Crystal, Space group, Functional, Resistivity times mean free path [10⁻¹⁶ Ω m²], "Resistivity times mean free path, along the best axis [10⁻¹⁶ Ω m²]", "Resistivity times mean free path, along the worst axis [10⁻¹⁶ Ω m²]", "Spin polarisation of the current, negative for the minority spin [%]"
orthorhombic Ni2Y3Ge3, #63, DFT-r2SCAN, 30.1, 21.9, 44.4, 0.00